First-principles data

| Formula | Symmetry | Functional | Result |
|---|---|---|---|
| half-Heusler IrMnSb | - | r²SCAN | N(E_F) 0.52 per eV per atom |
| Rb2AgFeF6 | Fm-3m | r²SCAN+U | maximum on-site magnetic moment 4.06 Bohr magnetons; saturation magnetic polarisation J_s 0.00 T; FM stabilisation energy against the most favourable competing order -7 meV per magnetic atom |